First-principles data

We ran BEEF-vdW on the (101) facet of Mg4SnSb in P4/mmm, No. 123 (3.9 Å slab) and found that its electron work function is 3.1 eV.
We ran r2SCAN+rVV10 with HSE06 band edges on a Se-on-Ge antisite defect in cristobalite-like GeSe2 in I-42d, No. 122 and found that its ZPL for capture of a valence-band hole (initial charge state -1) is 1.47 eV, its lattice relaxation energy for hole capture by the -1 charge state is 0.52 eV, its mean phonon energy Eph for capture of a hole by the -1 charge state is 14 meV, its lower limit of the Huang-Rhys parameter for hole capture at q = -1 is 37.6, its ΔEb (classical, nonradiative hole capture, q = -1) is 0.43 eV and its emission peak energy for radiative hole capture in charge state -1 is 0.95 eV.
We ran r2SCAN+rVV10 on CsRb3Cu2As2 in Pm and found that its ratio of bulk modulus to shear modulus is 2.62, its longitudinal wave speed cL is 2.72 km s⁻¹, its vt is 1.37 km s⁻¹, its average sound speed v_avg is 1.53 km s⁻¹, its Debye characteristic temperature is 145 K and its minimum phonon thermal conductivity is 0.31 W/(m K).
We ran r2SCAN+rVV10 on TeSe5 in P1 and found that its mass per unit volume is 5.10 g/cm^3, its E_hull (compound itself excluded from the hull) is 29 meV per atom and its E_coh is 2.65 eV/atom.